Task: estimate the r2SCAN meta-GGA result for CuGe2N3 [Cmc21, #36].
Answer: cell volume V 269.0 Å³, number of formula units Z 4 and volume per atom 11.21 Å³

Q: What does r2SCAN meta-GGA give for Ir2PdZn8 [Immm, #71]?
A: The cell volume V is 315.3 Å³ and the number of atoms in the cell is 22.

Q: What does r2SCAN meta-GGA give for SnSSe [C2]?
A: The cell volume V is 610.1 Å³, the number of atoms in the cell is 24 and the volume per atom is 25.42 Å³.

Task: estimate the r2SCAN+U result for Mo7O(P2O7)6 [Amm2, #38].
Answer: cell volume V 1705 Å³ and number of atoms in the cell 124

Q: What does HSE06 hybrid DFT give for Cs3MnCl5 [I4/mcm, #140]?
A: The cell volume V is 1323 Å³ and the number of formula units Z is 4.

Task: estimate the HSE06+D3(BJ) result for Zr2VSe6 [C2/m, #12].
Answer: cell volume V (Z = 2) 415.3 Å³

Task: estimate the r2SCAN meta-GGA result for NbNi2Zn [P63/mmc, #194].
Answer: cell volume V 106.2 Å³, number of atoms in the cell 8 and volume per atom 13.27 Å³

Task: estimate the DFT-LDA result for Cs4KH5 [R-3m, #166].
Answer: cell volume V (hexagonal axes) 809.4 Å³, number of atoms in the cell 30 and volume per atom 26.98 Å³

Q: What does rigid-ion Morse (force field) give for Ca3CoTiO6 [R-3c, #167]?
A: The cell volume V (hexagonal axes) is 804.8 Å³ and the number of formula units Z is 6.

Q: What does rSCAN give for SnGeSi2O8 [P1, #1]?
A: The cell volume V is 200.0 Å³ and the number of atoms in the cell is 12.

Q: What does DFT-LDA give for BiSbSe3 [R3m, #160]?
A: The cell volume V (hexagonal axes) is 391.8 Å³ and the number of atoms in the cell is 15.

Task: estimate the r2SCAN meta-GGA result for lanthanum oxide (La2O3) [R-3c, #167].
Answer: cell volume V (hexagonal axes) 528.9 Å³ and number of atoms in the cell 30